With r2SCAN+rVV10, we obtain for Cu₂MgSnTe₄ (I4̄2m, tetragonal) (T = 300 K) a frequency below which heat is carried in 100 nm grains (50%) of 40 cm-1 and a frequency below which heat is carried in 100 nm grains (90%) of 84 cm-1. Calculations on Cd₄In₆Sb₁₂Te (I4̄3m, cubic) (temperature: 300) with r²SCAN yield a lattice thermal conductivity along c at 300 K by the Boltzmann equation in r2SCAN of 2.83 W/(m K). Calculations on the (110) face of monoclinic copper(II) fluoride (a half-occupied layer of F termination above a half-occupied layer of Cu, a half-occupied layer of F and Cu) with r²SCAN yield a surface energy of 0.49 J/m2. Calculations on YCoIn₅ (P4/mmm, tetragonal) with r²SCAN yield a mean interband ε2 from 800 to 2500 nm of 31. With r2SCAN shifted to the HSE06 gap, we obtain for Ba3CrN4 (Pbca) a refractive index at long wavelengths of 2.47, an electronic permittivity of 6.08, a refractive index at 589 nm of 2.73, a birefringence at long wavelengths of 0.046, a birefringence at 589 nm of 0.044 and an onset of direct absorption at 1 per μm of 2.40 eV. With r²SCAN, we obtain for Na₂H₂S (I4/mmm, tetragonal) a distance to the next valence band of 0.00 eV. With r²SCAN, we obtain for Ni₂SnTe (P6̄m2, hexagonal) an elastic constant (C11) of 182 GPa, an elastic constant (C12) of 94.0 GPa, an elastic constant (C13) of 77.0 GPa, an elastic constant (C33) of 177 GPa and an elastic constant (C44) of 62.7 GPa. Calculations on orthorhombic SrZrO₃(001) on a ZnSe(110) substrate with r2SCAN+rVV10 yield a work of separation of 1.05 J/m², a shortest distance across of 1.95 Å and an interface dipole of -1.16 eV. With r²SCAN, we obtain for Pd₆Cu₂Sn (C2/m, monoclinic) a states at the Fermi level per eV per atom of its element (Pd 4d) of 0.42, a states at the Fermi level per eV per atom of its element (Cu 3d) of 0.12, a states at the Fermi level per eV per atom of its element (Sn 5s) of 0.092 and a states at the Fermi level per eV per atom of its element (Sn 5p) of 0.26. Calculations on NbMo (Pm3̄m, cubic) with PET-OMat-S (machine-learned potential) yield a longitudinal speed of sound in a polycrystal of 5.551 km/s, a transverse speed of sound in a polycrystal of 2.454 km/s and an elastic Debye temperature of 321.1 K. Experiment gives Nb0.5Mo0.5 (alloy, bcc, Im-3m) a Debye temperature of 380 K (calorimetric). Calculations on Zr5Te6 (P-3m1) (at 300 K) with r2SCAN+rVV10 (remark: metallic, and in good metals electrons carry most of the heat; the lattice part leaves out scattering by electrons, so may be too high) yield a lattice thermal conductivity of 1.4 W/(m K), an isotopically pure lattice thermal conductivity of 1.4 W/(m K), a lattice thermal conductivity in 100 nm grains of 1.0 W/(m K), a lattice thermal diffusivity of 0.89 mm²/s, an isochoric heat capacity of 1.54 MJ/(m³ K) and a heat capacity weighted anharmonic linewidth percent of frequency of 2.5. With r²SCAN, we obtain for NdCuSb₂ (P4/nmm, tetragonal) an interband ε2 (3 eV) of 17 and an interband ε2 (5 eV) of 8.4.